At the r²SCAN+U shifted to the HSE06 gap level, CoMnWO6 (space group #163) shows a real part of the refractive index at 589 nm with the electric field perpendicular to c of 2.69 and a c-axis refractive index at 589 nm of 2.46. At the HSE06 level, Cd2Hg2Mg3Zn3Se10 (space group #6) shows a calculated bandgap of 1.39 eV. According to HISS, La2Pt4CuSi3 (space group C222) has an electronic DOS in a window of about ±0.4 eV centered on the Fermi energy of 0.358 states/eV per atom. At the HSE06+SOC level, the interface of In0.6875Al0.3125As0.4375P0.5625 with indium phosphide, (001) orientation, at the in-plane lattice constant of InP shows a conduction-band offset (InP minus In0.6875Al0.3125As0.4375P0.5625) of -0.216 eV, a valence-band offset (In0.6875Al0.3125As0.4375P0.5625 minus InP) of 0.0910 eV, a calculated Eg(In0.6875Al0.3125As0.4375P0.5625) of 1.51 eV and a calculated Eg(InP) of 1.38 eV. According to HSE06, Sr2ScGaS5 (space group #36) has an optical permittivity ε_opt of 5.14, a refractive index n of 2.27, a n_max − n_min of 0.092, a sub-bandgap reflectance of 0.150 and an electronic polarizability of 28.6 Å³ per formula unit. At the r²SCAN level, La2Zn2InGa (space group #156) (remark: metallic, and in good metals electrons carry most of the heat) shows a bulk modulus divided by modulus of rigidity of 1.51, a longitudinal sound velocity vL of 4.18 km/s, a shear-wave speed cs of 2.48 km/s, an average elastic wave velocity vm of 2.75 km/s, a θD of 282 K and a minimum lattice thermal conductivity κ_min of 0.60 W m⁻¹ K⁻¹. At the r²SCAN+rVV10, against HSE06's band edges level, H_i in LiCuZnTe2 (space group #156) shows a donor energy level below the bottom of the conduction band of 1.25 eV, an acceptor ionization energy of 0.40 eV, a deepest defect level measured from the nearest band edge of 0.40 eV and a formation energy of H_i⁺ at the VBM of 1.54 eV. At the r²SCAN level, YNi4Ga8 (space group #139) shows a calculated bandgap of 0.00 eV. At the r²SCAN+rVV10 level, InRh12Sb10Se13 (space group P3) shows a K0 of 127 GPa. According to r²SCAN+rVV10, Tl5GaBr6 (space group C2/m) has an E above hull of 70 meV atom⁻¹, a cohesive energy of 2.82 eV atom⁻¹, a volumetric mass density of 6.24 g/cm3 and a spin-orbit-corrected formation energy per atom of -0.771 eV atom⁻¹. According to GGA-PBEsol, the MgCd4S2Te3(11-20) surface (space group #160) (6.6-Å-thick slab) has a γ_surf of 0.31 J m⁻². According to r²SCAN+SOC, KTlCdSe2 (space group #12) has a SOC-induced valence-band spin splitting of 0.00 meV, a valence-band spin-splitting constant of 0.00 eV Å, a spin splitting of the conduction band of 0.00 meV and a k-linear conduction-band spin-splitting coefficient of 0.00 eV Å. At the r²SCAN+rVV10 level, Na3CeBi3Se8 (space group #166) shows a Ce 5d orbital occupancy per atom of 2.1, a Ce 4f orbital occupancy per atom of 1.0, a VBM-referenced center of mass of the occupied Ce 4f partial DOS of -0.57 eV, a Bi 6s orbital occupancy per atom of 2.0, a VBM-referenced center of mass of the occupied Bi 6s partial DOS of -9.77 eV and a Bi 6p orbital occupancy per atom of 2.2. At the r²SCAN+rVV10 level, KLiMg2Br6 (space group #15) shows an electron effective mass in a direction tilted 6 degrees from the c axis of 0.38 mₑ, an effective mass of electrons at an angle of 6° to the normal of the (100) plane of 0.41 mₑ and an electron effective mass along [010] of 0.42 mₑ. According to derived from HSE06, and from the study of self-trapping (r²SCAN, with the carrier's self-interaction removed), with any spin-orbit correction, RbOCN (space group #46) has a calculated Eg (incl. any SOC shift) − STH level depth of 4.31 eV. According to HSE06, In_Sn in Nb2NiRuSn2 (space group #122) has an E(-/0) - E_VBM of 0.00 eV and an E_CBM - E(-/0) of 0.57 eV. At the r²SCAN+rVV10 level, Cs3Y2PuTe6 (space group #12) shows an E above hull of 1 meV atom⁻¹, a cohesive energy of 4.08 eV atom⁻¹, a volumetric mass density of 5.55 g/cm3 and a spin-orbit-corrected formation energy per atom of -1.590 eV atom⁻¹. According to HSE06, Rb2GaVF6 (space group R-3m) has a calculated min. direct gap of 3.67 eV. According to r²SCAN, BaScGe (space group P4/nmm) has a saturation magnetization of 0.11 T and a spin polarization P at the Fermi energy of 24 %. At the PET-OMat-S (machine-learned potential) level, BaIr2As2 (space group #139) shows a volume of 21.9 Å^3/atom. At the r²SCAN level, EuMgNi2Ge2 (space group #164) shows a zz component of the Eu electric-field-gradient tensor in its principal axis system of -3.37 ×10²¹ V/m², an EFG asymmetry parameter η at the Eu site of 0.04, a Eu quadrupolar coupling constant CQ (absolute value) of 73.7 MHz, a highest NQR transition frequency for Eu of 22.1 MHz, a zz component of the Mg electric-field-gradient tensor in its principal axis system of 1.55 ×10²¹ V/m² and an EFG asymmetry parameter η at the Mg site of 0.01. According to r²SCAN, Ir3Zn2Ga (space group #65) has a worst-axis ρ0λ of 10.1 ×10⁻¹⁶ Ω m². According to r²SCAN+U, the BaCo2V2O8(112) surface (space group #142) (half a plane of O termination above O, half a plane of Ba2O2, V, Co, half a plane of O and O, from the bulk band edges) has a surface ionization potential (IP) of 6.67 eV. At the r²SCAN level, Sc2ZrTiO (space group #123) shows a zz component of the O electric-field-gradient tensor in its principal axis system of 1.88 ×10²¹ V/m², an EFG asymmetry parameter η at the O site of 0.00, an O quadrupolar coupling constant CQ (absolute value) of 1.16 MHz and a highest NQR transition frequency for O of 0.349 MHz.